DFT results

r²SCAN+rVV10 run on a-Ge16Sb19Te22Se43 (remark: a learned potential made the glass; this method failed its lab check; its conductivities tend to be low) finished: Allen-Feldman thermal conductivity at 300 K = 0.139 W/(m K), thermal diffusivity at 300 K = 0.112 mm²/s
r²SCAN+rVV10 run on Re2EuO8 in P-3m1 finished: magnetisation = 0.47 T
WC run on IrLaSb in P63/mmc finished: computed band gap = 0.0 eV
r²SCAN+rVV10 run on SnRhS4 in C2/m, 119Sn Mössbauer effect finished: isomer shift against CaSnO3 or SnO2 (Sn) = 1.45 mm/s, quadrupole splitting (Sn) = 0.55 mm/s, field gradient Vzz (Sn) = -5.84 ×10²¹ V/m², field gradient's asymmetry (Sn) = 0.94
HSE06 run on RhNaCsCl6 in P312 finished: computed band gap = 1.4 eV
HSE06 run on Zr2HfCa3N6 in C2/m finished: electronic permittivity = 7.42, refractive index = 2.72, birefringence = 0.265, reflectance below the gap = 0.214, electronic polarisability = 25.7 Å³ per formula unit
r²SCAN+rVV10 with HSE06 band edges run on TiC(100) (Fm-3m)/Sb2S3(100) (Pnma) stack (remark: this method failed a lab check: a barrier's change between two metals on one substrate) finished: electron barrier = 0.673 eV, hole barrier = 1.11 eV
r²SCAN run on AuFe2MnN in P4/mmm finished: magnetisation = 1.74 T, spin polarisation at Fermi level = -51 %
r²SCAN+rVV10 run on C22H30FeO4 in P-1 finished: electrons per atom (filled shells, Fe 3d) = 6.7, band centre from the valence band top (filled shells, Fe 3d) = -0.59 eV, electrons per atom (filled shells, H 1s) = 0.7, band centre from the valence band top (filled shells, H 1s) = -6.05 eV, electrons per atom (filled shells, C 2p) = 2.8, band centre from the valence band top (filled shells, C 2p) = -5.59 eV
r²SCAN run on Al3MnHf2 in R-3m finished: formation energy = -0.5 eV/atom
optB86b-vdW run on mixed-valence perovskite AuCsI3 finished: formation energy = -0.7 eV/atom
r²SCAN run on TaCa3N3 in Cmcm (remark: doubtful: two programs disagree under PBEsol) finished: mean electronic relative permittivity = 8.763, long-wavelength refractive index (mean over directions) = 2.960
r²SCAN run on GaCd2AgO4 in I-42m finished: interband ε2 (3 eV) = 1.6, interband ε2 (5 eV) = 1.9
r²SCAN shifted to the HSE06 gap run on ScLa3O6 in Cmc21 finished: refractive index at 589 nm (along a) = 2.00, refractive index at 589 nm (along b) = 2.00, refractive index at 589 nm (along c) = 2.02
r²SCAN + spin-orbit coupling run on AlZnAsSe in R3m, conduction-band electrons finished: Seebeck coefficient at 600 K (doping 1e+18 per cm³) = -342 μV/K, Seebeck coefficient at 600 K (doping 1e+19 per cm³) = -162 μV/K, Seebeck coefficient at 600 K (doping 1e+20 per cm³) = -88 μV/K
LDA run on Xe in P63/mmc, at 4.5 GPa (remark: doubtful) finished: mean electron effective mass = 0.45 m_e